Compound & Symmetry & Method & Remark & Result \\
\hline
gamma-Ca2SiO4 & Pnma & r2SCAN with HSE06 band edges & only lower bounds & p-type pinning energy E$_{pin}$(p) − E$_{VBM}$ 0.61 eV; n-type doping limit below the CBM 0.00 eV \\
orthorhombic GeS2 & Fdd2 & r2SCAN+rVV10 with HSE06 band edges & - & p-type pinning energy E$_{pin}$(p) − E$_{VBM}$ 0.40 eV \\
hexagonal Li$_3$P & - & r2SCAN with HSE06 band edges & - & p-type pinning energy E$_{pin}$(p) − E$_{VBM}$ -0.12 eV; n-type doping limit below the CBM -1.02 eV \\
C18H18Br2N2 & P21/c & r2SCAN+rVV10 with HSE06 band edges & - & p-type pinning energy E$_{pin}$(p) − E$_{VBM}$ 1.69 eV \\
MgZn3Se4 & I-42m & r2SCAN with HSE06 band edges & - & p-type pinning energy E$_{pin}$(p) − E$_{VBM}$ -0.21 eV; n-type doping limit below the CBM -0.15 eV \\
SiSe$_2$ & P2$_1$/c & r2SCAN+rVV10 with HSE06 band edges & only lower bounds & p-type pinning energy E$_{pin}$(p) − E$_{VBM}$ -0.57 eV; n-type doping limit below the CBM -0.32 eV \\
ZrP$_2$O$_7$ & Pnnm & r2SCAN with HSE06 band edges & only lower bounds; The perfect crystal gains by a distortion that a defect or a carrier set off in another calculation, so it is probably unstable at 0 K, and these numbers are for the undistorted form & p-type pinning energy E$_{pin}$(p) − E$_{VBM}$ 0.37 eV \\
YAlO$_3$ perovskite & - & r2SCAN with HSE06 band edges & - & p-type pinning energy E$_{pin}$(p) − E$_{VBM}$ 0.87 eV; n-type doping limit below the CBM 1.70 eV \\
Ag$_2$BeSnSe$_4$ & I$\bar{4}$2m & r2SCAN+rVV10 with HSE06 band edges & - & p-type pinning energy E$_{pin}$(p) − E$_{VBM}$ -0.19 eV; n-type doping limit below the CBM 0.01 eV \\
Zr$_5$Ti$_7$O$_{24}$ & Pc & r2SCAN with HSE06 band edges & only lower bounds & p-type pinning energy E$_{pin}$(p) − E$_{VBM}$ 1.81 eV \\
AgCuCdSnSe$_4$ & I$\bar{4}$ & r2SCAN+rVV10 with HSE06 band edges & only lower bounds & p-type pinning energy E$_{pin}$(p) − E$_{VBM}$ 0.24 eV; n-type doping limit below the CBM -0.02 eV \\
wurtzite InAs & - & r2SCAN+rVV10 with HSE06 band edges & - & p-type pinning energy E$_{pin}$(p) − E$_{VBM}$ -0.75 eV; n-type doping limit below the CBM -1.17 eV \\